Q: What does r²SCAN+U give for B4Fe3LaO12(01-12) [R32] (terminated by half a plane of O, with FeB, half a plane of O and O beneath)?
A: The energy of occupied surface states above the valence band maximum is 0.37 eV, the surface LUMO depth below the bulk conduction band minimum is 0.43 eV and the direction-averaged surface stress (tensile positive) is 1.6 N/m.

Task: estimate the r²SCAN+rVV10 result for AgBaLaSTe2(100) [Cmcm] (AgBaLaSTe2-terminated, with AgBaLaSTe2 beneath).
Answer: energy of occupied surface states above the valence band maximum 0.25 eV and direction-averaged surface stress (tensile positive) 0.2 N/m

Task: estimate the r²SCAN+rVV10 result for Ca5GeSe6(111) [C2/m] (Ca2Se2-terminated, with CaGeSe2 beneath).
Answer: energy of occupied surface states above the valence band maximum 0.15 eV and direction-averaged surface stress (tensile positive) 0.2 N/m

Q: What does r²SCAN give for the (10-10) surface of LaSiO3F [P-62c] (ending in 2 O over 2 La)?
A: The energy of occupied surface states above the valence band maximum is 0.11 eV, the surface LUMO depth below the bulk conduction band minimum is 0.71 eV and the direction-averaged surface stress (tensile positive) is -0.4 N/m.

Q: What does r²SCAN+rVV10 give for Ba2S3Zn(100) [Pnma] (terminated by half a plane of Ba, with S beneath)?
A: The energy of occupied surface states above the valence band maximum is 0.17 eV and the direction-averaged surface stress (tensile positive) is 0.2 N/m.

Q: What does r²SCAN+rVV10 give for the (101) surface of δ-GeS2 [I41/acd] (ending in S over Ge, S, S, GeS and S)?
A: The energy of occupied surface states above the valence band maximum is 0.33 eV, the surface LUMO depth below the bulk conduction band minimum is 2.04 eV and the direction-averaged surface stress (tensile positive) is 0.2 N/m.

Task: estimate the r²SCAN result for NbO5P(001) [P4/n] (terminated by O (out of NbO), with Nb (out of NbO) and 4 O beneath).
Answer: energy of occupied surface states above the valence band maximum 0.17 eV, surface LUMO depth below the bulk conduction band minimum 0.14 eV and direction-averaged surface stress (tensile positive) 0.9 N/m

Task: estimate the r²SCAN result for S4Y2Zn(121) [Pnma] (terminated by half a plane of S, with S, half a plane of S and S beneath).
Answer: energy of occupied surface states above the valence band maximum 0.55 eV and direction-averaged surface stress (tensile positive) 0.2 N/m

Task: estimate the r²SCAN result for Ba2CdH6O16P4(011) [P2_1/c] (BaHO2-terminated, with HO beneath).
Answer: energy of occupied surface states above the valence band maximum 0.15 eV, surface LUMO depth below the bulk conduction band minimum 0.13 eV and direction-averaged surface stress (tensile positive) 0.7 N/m

Task: estimate the r²SCAN+U result for the (112) surface of NiSO4 [Cmcm] (ending in O over O and O).
Answer: energy of occupied surface states above the valence band maximum 0.43 eV, surface LUMO depth below the bulk conduction band minimum 0.78 eV and direction-averaged surface stress (tensile positive) 0.9 N/m

Q: What does r²SCAN+rVV10 give for C8H12Cu2O8P2(001) [P2_1/c] (terminated by H (out of H2P), with H (out of HO), HO, half a plane of C, O (out of HO), HP (out of H2P) and CH beneath)?
A: The energy of occupied surface states above the valence band maximum is 0.33 eV, the surface LUMO depth below the bulk conduction band minimum is 0.33 eV and the direction-averaged surface stress (tensile positive) is 0.3 N/m.

Task: estimate the r²SCAN result for the (010) surface of SrLaMgTaO6 [Pc] (ending in 2 O over SrMgTaO).
Answer: energy of occupied surface states above the valence band maximum 0.67 eV and direction-averaged surface stress (tensile positive) 0.8 N/m